DFT results

Calculations on TaMoS4 (P-6m2) with PBE+D3(BJ) yield a unit cell volume of 108.3 Å³ and a number of atoms in the cell of 6. With HSE06+D3, we obtain for orthorhombic GaHS (Amm2) a volume of the conventional unit cell of 120.2 Å³ and a number of atoms in the cell of 6. With EAM (force field), we obtain for tetragonal Fe2Ni9Pt (P4/mmm) a cell volume (Z = 1) of 133.9 Å³. Calculations on Na2MgSc2Te5 (P3m1) with r2SCAN yield a unit cell volume of 287.9 Å³ and a number of atoms in the cell of 10. With PBE, we obtain for hexagonal ordered Cd0.5Mg0.5 (P-6m2) a unit-cell volume of 44.30 Å³ and a number of atoms in the cell of 2. With r2SCAN+rVV10, we obtain for orthorhombic Ca2Sn a conventional cell volume (Z = 4) of 375.8 Å³. Calculations on tetragonal NiRhTaZn (I-4m2) with PBEsol yield a cell volume (Z = 2) of 108.0 Å³. With PET-OMAD-S+D3(BJ) (machine-learned potential), we obtain for hexagonal GaHPRb (P63mc) a unit cell volume (8 atoms) of 160.5 Å³ and a volume per atom of 20.06 Å³.